DFT results

Calculations on Cd2Ba (space group Imma, No. 74) (temperature: 100) with self-consistent phonons (a learned potential corrected by r2SCAN, on DFT's structure as the potential relaxed it when warm) yield a vibrational entropy at 100 K from SCPH with an r2SCAN-corrected machine-learning potential of 80.1 J/(mol K) and a dynamical stabilization temperature (SCPH, r2SCAN-corrected potential) of 0.0 K.